DFT results

According to DFT-r2SCAN, YRh2Ge (P63/mmc) has a distance to the convex hull of 0.0 meV per atom, an E_coh per atom of 5.65 eV/atom, a Fermi-level density of states of 0.31 per eV per atom, an unrenormalised electronic heat capacity coefficient of 2.92 mJ/(mol K²) and a density ρ of 8.90 g cm⁻³. According to DFT-r2SCAN, CuScSi (P6_3mc) has a distance to the convex hull of 0.0 meV per atom, an E_coh per atom of 4.89 eV/atom, a Fermi-level density of states of 0.12 per eV per atom, an unrenormalised electronic heat capacity coefficient of 0.87 mJ/(mol K²) and a density ρ of 4.83 g cm⁻³. In the lab, CuScSi (TiNiSi type, Pnma) shows a density of 4.81 g/cm³ (X-ray density, X-ray diffraction). According to DFT-r2SCAN, Ti3Cu4In (P4/mmm) has a distance to the convex hull of 92 meV per atom, an E_coh per atom of 4.10 eV/atom, a Fermi-level density of states of 0.56 per eV per atom, an unrenormalised electronic heat capacity coefficient of 10.48 mJ/(mol K²) and a density ρ of 7.24 g cm⁻³. According to r2SCAN+rVV10, AuBa4Pt (C2/c) has a distance to the convex hull of 33 meV per atom, an E_coh per atom of 3.71 eV/atom, a Fermi-level density of states of 0.74 per eV per atom, an unrenormalised electronic heat capacity coefficient of 10.50 mJ/(mol K²), a density ρ of 5.69 g cm⁻³ and a SOC-corrected formation energy of -0.547 eV/atom. At the DFT-r2SCAN level, B2Fe5SiTa2 (P4/mbm) shows a distance to the convex hull of 96 meV per atom, an E_coh per atom of 5.98 eV/atom, a Fermi-level density of states of 0.29 per eV per atom, an unrenormalised electronic heat capacity coefficient of 6.9 mJ/(mol K²), a density ρ of 10.95 g cm⁻³ and a SOC-corrected formation energy of -0.355 eV/atom. According to r2SCAN+rVV10, CeRb2Se4Tl (P2/m) has a distance to the convex hull of 74 meV per atom, an E_coh per atom of 3.74 eV/atom, a Fermi-level density of states of 0.81 per eV per atom, an unrenormalised electronic heat capacity coefficient of 15.28 mJ/(mol K²), a density ρ of 5.46 g cm⁻³ and a SOC-corrected formation energy of -1.334 eV/atom. According to r2SCAN+U, Cr3O8Sr2Y (P4/mmm) has a distance to the convex hull of 90 meV per atom, a Fermi-level density of states of 0.13 per eV per atom, an unrenormalised electronic heat capacity coefficient of 4.2 mJ/(mol K²) and a density ρ of 5.37 g cm⁻³. According to DFT-r2SCAN, B2GdN2Rh2Yb (P4mm) has a distance to the convex hull of 0.0 meV per atom, an E_coh per atom of 6.08 eV/atom, a Fermi-level density of states of 0.67 per eV per atom, an unrenormalised electronic heat capacity coefficient of 12.56 mJ/(mol K²), a density ρ of 9.52 g cm⁻³ and a SOC-corrected formation energy of -1.226 eV/atom.